Computed values

Compound, Functional, Shortest film–substrate distance [Å], Interfacial dipole [eV]
InTe(111)/MgPSe3(0001) junction, r²SCAN+rVV10, 3.63, 0.08
PtSe2(0001)/rhombohedral MoS2(0001) junction, r²SCAN+rVV10, 3.42, -0.04